Computed values

According to r2SCAN+U with independent particles and HSE06's gap, CuV2O6 in No. 2 (gap: HSE06, wavelength: 589, thickness: 500) has a polarization-dependent absorption edge shift of 0.13 eV, an α at λ = 589 nm of 0.00 per μm, a theoretical maximum solar cell efficiency for a film 500 nm thick of 0.4 %, an IPA optical dielectric constant of 4.85 and a constringence of 17.9.
At the r2SCAN+rVV10 with independent particles and HSE06's gap level, chalcostibite CuSbS2 (gap: HSE06, wavelength: 589, thickness: 500) shows a polarization-dependent absorption edge shift of 0.09 eV, an α at λ = 589 nm of 7.42 per μm, a theoretical maximum solar cell efficiency for a film 500 nm thick of 26.4 % and an IPA optical dielectric constant of 11.21.
At the r2SCAN with independent particles and HSE06's gap level, TeSe in P1 shows a polarization-dependent absorption edge shift of 0.31 eV, an IPA optical dielectric constant of 27.62, a theoretical maximum solar cell efficiency for a film 500 nm thick of 22.0 % and an α at λ = 589 nm of 95.47 per μm.
According to r2SCAN with independent particles and HSE06's gap, Ga2As2H2ICl in No. 156 has a polarization-dependent absorption edge shift of 2.21 eV, an IPA optical dielectric constant of 5.86, a theoretical maximum solar cell efficiency for a film 500 nm thick of 24.8 % and an α at λ = 589 nm of 1.35 per μm.